Computed values

1. tetragonal Mg3BN3 (magnesium boron nitride) (P4/mmm, No. 123), Ga dopant on a B site (GaB), site fraction 1/8: SOGGA substitution energy E_sub 2.89 eV